DFT results

With r²SCAN+rVV10, we obtain for tetragonal MnCsP in P4/nmm, no. 129 (at 600 kelvin) a v_median of heat carriers along the axis of smallest κ of 0.89 km s⁻¹ and a median τ of heat-carrying phonons along the direction of lowest κ of 9.2 ps. Calculations on an Al self-interstitial (Al_i) in monoclinic Al3GaN4 in Cm, no. 8 (under the most favorable growth conditions for the defect) with r²SCAN with HSE06 band edges (remark: further charges may be stable) yield a defect formation energy E^f for a mid-gap Fermi level of 7.11 eV. With r²SCAN with HSE06 band edges, we obtain for a P interstitial defect (P_i) in 4H-silicon carbide (remark: further charges may be stable) a trap level E_t − E_v (3+/+) of 1.10 eV, a trap depth E_c − E_t (3+/+) of 2.04 eV, a trap level E_t − E_v (+/-) of 2.29 eV and a trap depth E_c − E_t (+/-) of 0.85 eV. Calculations on tetragonal Sn3NiSr in I4mm, no. 107 with r2SCAN yield a volume-specific absorption cross-section σ_abs/V of a small sphere in H₂O (400–700 nm) of 15 μm²/μm³ and a volume-specific absorption cross-section σ_abs/V of a small sphere in H₂O (700–1350 nm) of 4.7 μm²/μm³. With AK13, we obtain for tetragonal magnesium germanium nitride in I-42d, no. 122 a hole effective mass (harmonic mean over directions) of 0.740 m_0. With r²SCAN+rVV10, we obtain for the interface between Sn(100) and CdF2(111) an interfacial spacing d of 2.50 angstrom. Calculations on GaUCl5 in C2/c with HSE06 yield a calculated minimum direct band gap of 2.95 eV. With PBEsol, we obtain for tetragonal Rh2ScLaTe2 in P-4m2, no. 115 a formation enthalpy of -1.07 eV per atom. With r²SCAN+rVV10, we obtain for MgRuSn4 in I4/mcm a density ρ of 7.78 g cm⁻³, a decomposition energy ΔE_d (compound minus competing phases) of -32 meV atom⁻¹, an E_coh per atom of 3.94 eV per atom and a Fermi-level density of states of 0.21 per eV per atom. With r2SCAN, we obtain for orthorhombic CuBiO2 in Immm, no. 71 a Fröhlich α (electrons) of 1.33, an electron polaron binding energy E_p of 50 meV, an effective mass of the electron polaron of 0.49 m_0, a Frohlich coupling strength for holes of 2.87, a polaron binding energy for holes of 108 meV and an average energy of the polar longitudinal-optic modes of 37 meV. With r²SCAN+rVV10, we obtain for orthorhombic InAsSe in Pnma, no. 62 an average Bader charge of In of 0.98 e, an average Bader charge of As of -0.18 e and an average Bader charge of Se of -0.80 e. With r2SCAN, we obtain for the (100) surface plane of cubic silicon diarsenide (remark: on (100), next to As and Si) an activation barrier E_a for dissociative adsorption of H2(g) calculated with the r2SCAN functional of 0.899 eV, a dissociative chemisorption energy of H2 with fragments on neighbouring sites at the r²SCAN level of 0.50 eV and a transition-state (TS) energy for H2 splitting at the r2SCAN level of 0.90 eV.